* orthorhombic BaMn2N3 (Cmcm, orthorhombic): DFT (r2SCAN) elastic stiffness C11 112 GPa, elastic stiffness C12 45.3 GPa, elastic stiffness C13 0.1 GPa, elastic stiffness C22 79.3 GPa, elastic stiffness C23 23.9 GPa, elastic stiffness C33 186 GPa
* Rb5InPb8 (R-3m), holes: r²SCAN + spin-orbit coupling (remark: The undoped crystal's own electrons and holes change the coefficient by 10 μV/K or more up to 10¹⁹ per cm³ at 600 K and up to 10²⁰ at 900 K, and the second set's often at heavier doping and lower temperature too. Those values hang on the gap, and on giving electrons and holes the same relaxation time. r2SCAN usually makes a gap too narrow. HSE06 gives these bands a gap of 0.50 eV) thermopower S with 1e+19 carriers/cm³ at 900 K 75 μV K⁻¹, thermopower S with 1e+20 carriers/cm³ at 900 K 242 μV K⁻¹, thermopower S with 1e+21 carriers/cm³ at 900 K 83 μV K⁻¹
* tetragonal BiSbOS2 (P4/nmm, tetragonal): r²SCAN+rVV10 (remark: has imaginary modes; without LO-TO splitting) top zone-centre optical mode 495 cm^-1
* cubic SrYAl4 (F-43m, cubic): DFT (r2SCAN) elastic stiffness C11 138 GPa, elastic stiffness C12 31.1 GPa, elastic stiffness C44 48.7 GPa
* tetragonal Sr2PdAu3Ga4 (P-4m2, tetragonal): DFT (r2SCAN) palladium 4d occupation number per atom 9.4, centroid of the occupied Pd 4d PDOS (EF = 0) -3.15 eV, gold 5d occupation number per atom 9.6, centroid of the occupied Au 5d PDOS (EF = 0) -5.17 eV, gallium 4s occupation number per atom 1.4, centroid of the occupied Ga 4s PDOS (EF = 0) -6.36 eV
* orthorhombic GaNbI8(111) surface (Cmcm, orthorhombic): r²SCAN+U surface energy 0.03 J/m^2
* orthorhombic Zn6SSe2Te3 (Pmm2, orthorhombic): PET-OMAD-S (machine-learned potential) mean atomic volume 24.5 Å^3/atom
* monoclinic BaAg2GeSe2S2 (C2, monoclinic): r²SCAN+rVV10 and r²SCAN centre wavenumber of the strongest Raman band 247 cm^-1, percentage contribution of the strongest mode to the total integrated Raman intensity 36, Raman scattering efficiency S of the strongest mode 2900 ×10⁻⁹ per cm per sr, total Raman scattering efficiency 8000 ×10⁻⁹ per cm per sr, average electronic dielectric constant 6.55
* SrHf(PO4)2 (C2/m): DFT (r2SCAN) elastic stiffness C46 -17.8 GPa
* orthorhombic Nb2Ga3 (Fdd2, orthorhombic): DFT (r2SCAN) E_f -0.35 eV/atom
* rhombohedral Bi2SeS2 (R-3m, rhombohedral): HSE06 + spin-orbit coupling intrinsic a-axis conductivity normalised by the relaxation time τ at room temperature 1.3e-05 ×10¹⁸ per Ω m s, intrinsic a-axis conductivity normalised by the relaxation time τ at 600 K 0.021 ×10¹⁸ per Ω m s, intrinsic a-axis conductivity normalised by the relaxation time τ at 900 K 0.32 ×10¹⁸ per Ω m s, intrinsic c-axis conductivity per unit relaxation time (σc/τ) at room temperature 2.9e-06 ×10¹⁸ per Ω m s, intrinsic c-axis conductivity per unit relaxation time (σc/τ) at T = 600 K 0.0049 ×10¹⁸ per Ω m s, intrinsic c-axis conductivity per unit relaxation time (σc/τ) at T = 900 K 0.070 ×10¹⁸ per Ω m s
* monoclinic Ba4AgInSe6 (P2_1/c, monoclinic): r²SCAN+rVV10 mean atomic volume 30.9 Å^3/atom
* orthorhombic MgVSiO4 (Cmcm, orthorhombic): DFT (r2SCAN) mean atomic volume 10.7 Å^3/atom
* tetragonal Ta5Ni4P4 (I4/m, tetragonal): DFT (r2SCAN) CIE L* 76, CIELAB red-green coordinate a* 0.00, b* (CIELAB color) 1, C* value in CIELAB color space 1
* rhombohedral tin niobate (R3m, rhombohedral): DFT (r2SCAN) ab-plane hole mass 27 m0, c-axis hole effective mass 1.2 m0
* tetragonal CrMn3 (P-4m2, tetragonal): DFT (r2SCAN) D(EF) 0.50 per eV per atom